## amorphous (In2O3)0.301(SnO2)0.529(Ga2O3)0.169
r2SCAN+rVV10 results
remark: a learned potential made the glass; this method failed its lab check; its conductivities tend to be low
Allen-Feldman thermal conductivity at 300 K: 0.783 W/(m K)
thermal diffusivity at 300 K: 0.315 mm²/s

## amorphous (In2O3)0.43(Ga2O3)0.133(ZnO)0.266(SiO2)0.172
r2SCAN+rVV10 results
remark: a learned potential made the glass; this method failed its lab check; its conductivities tend to be low
Allen-Feldman thermal conductivity at 300 K: 0.729 W/(m K)
thermal diffusivity at 300 K: 0.293 mm²/s

## amorphous Si0.5Al0.35Sr0.15O1.413N0.175
r2SCAN+rVV10 results
remark: a learned potential made the glass; this method failed its lab check; its conductivities tend to be low
Allen-Feldman thermal conductivity at 300 K: 0.857 W/(m K)
thermal diffusivity at 300 K: 0.442 mm²/s

## amorphous As9Te40Se51
r2SCAN+rVV10 results
remark: a learned potential made the glass; this method failed its lab check; its conductivities tend to be low
Allen-Feldman thermal conductivity at 300 K: 0.136 W/(m K)
thermal diffusivity at 300 K: 0.111 mm²/s

## amorphous Ge43Te17S40
r2SCAN+rVV10 results
remark: a learned potential made the glass; this method failed its lab check; its conductivities tend to be low
Allen-Feldman thermal conductivity at 300 K: 0.185 W/(m K)
thermal diffusivity at 300 K: 0.131 mm²/s

## amorphous Ti60Zr28Mg12 oxide
r2SCAN+rVV10 results
remark: a learned potential made the glass; this method failed its lab check; its conductivities tend to be low
Allen-Feldman thermal conductivity at 300 K: 1.15 W/(m K)
thermal diffusivity at 300 K: 0.435 mm²/s

## amorphous Ge24Te44S32
r2SCAN+rVV10 results
remark: a learned potential made the glass; the alloy has partly unmixed; this method failed its lab check; its conductivities tend to be low
Allen-Feldman thermal conductivity at 300 K: 0.133 W/(m K)
thermal diffusivity at 300 K: 0.109 mm²/s

## amorphous Si (2.262 g/cm3)
r2SCAN+rVV10 results
remark: a learned potential made the glass; this method failed its lab check; its conductivities tend to be low
Allen-Feldman thermal conductivity at 300 K: 0.872 W/(m K)
thermal diffusivity at 300 K: 0.533 mm²/s

## amorphous (ZnO)0.415(SnO2)0.327(In2O3)0.132(Ga2O3)0.126
r2SCAN+rVV10 results
remark: a learned potential made the glass; this method failed its lab check; its conductivities tend to be low
Allen-Feldman thermal conductivity at 300 K: 0.806 W/(m K)
thermal diffusivity at 300 K: 0.316 mm²/s

## amorphous Si0.86Mg0.14O1.353N0.338
r2SCAN+rVV10 results
remark: a learned potential made the glass; this method failed its lab check; its conductivities tend to be low
Allen-Feldman thermal conductivity at 300 K: 1.03 W/(m K)
thermal diffusivity at 300 K: 0.540 mm²/s

## amorphous HfO1.195N0.537
r2SCAN+rVV10 results
remark: a learned potential made the glass; this method failed its lab check; its conductivities tend to be low
Allen-Feldman thermal conductivity at 300 K: 0.830 W/(m K)
thermal diffusivity at 300 K: 0.334 mm²/s